First-principles data

InGaPAs (R3m), (11-20) surface, 6.1 Å film by GGA-PBE (remark: doubtful: it includes the strain energy of another functional's geometry) -> E_surf 0.5 J m-2